formula & space group & theory & ρλ along the worst axis [×10⁻¹⁶ Ω m²] & spin polarization of the current [%] \\
\hline
NbNiP8 & P-31c, No. 163 & r2SCAN meta-GGA & 33.6 & -35 \\